First-principles data

Co1 Ge2 Pb3 Sc3 (P-62m) was studied in PET-OMat-S (machine-learned potential), where its cell volume V (Z = 1) equals 194.2 Å³.

Within r²SCAN, Ti4AgIn5 (P4/mmm) is found to have a conventional cell volume of 192.4 Å³ and a number of atoms in the cell of 10.